DFT results

HSE06 predicts that In2GeS in #122 has a computed lowest direct bandgap of 0.577 eV.
HISS predicts that Cd2SSe in I41/amd (+0.75% biaxial strain in the (001) plane) has a computed lowest direct bandgap of 1.857 eV, a strain energy of 0.984 meV per atom and an average in-plane normal stress (+ tensile, − compressive) of 0.967 GPa.